r²SCAN + SOC gives tetragonal Al2Ir2Co2MnZr (No. 115) an orbital moments (spins along c, Zr) of 0.000 μB.
r²SCAN + SOC gives trigonal VScTlCl6 (No. 163) an orbital moments (spins along c, V) of -0.026 μB and an orbital moments (spins along [1 −1 0], V) of -0.026 μB.
r²SCAN + SOC gives tetragonal PdCrZr2 (No. 123) an orbital moments (spins along c, Cr) of -0.030 μB, an orbital moments (spins along c, Pd) of 0.003 μB, an orbital moments (spins along a, Cr) of -0.024 μB and an orbital moments (spins along a, Pd) of -0.001 μB.
r²SCAN + SOC gives cubic InPtNiMn (No. 216) an orbital moments (spins along a, Mn) of 0.017 μB, an orbital moments (spins along a, Ni) of 0.033 μB and an orbital moments (spins along a, Pt) of 0.030 μB.
r²SCAN + SOC predicts that tetragonal FeMnTaHf (No. 99) has an orbital moments (spins along c, Ta) of -0.006 μB and an orbital moments (spins along a, Ta) of -0.008 μB.
r²SCAN + SOC gives L12-ordered IrMn3 an orbital moments (spins along a, Mn) of 0.027 μB.
r²SCAN + SOC predicts that orthorhombic Pt6Co2V (No. 69) has an orbital moments (spins along c, V) of 0.061 μB and an orbital moments (spins along a, V) of 0.064 μB.
r²SCAN + SOC predicts that orthorhombic GaVHf (No. 74) has an orbital moments (spins along b, V) of -0.063 μB.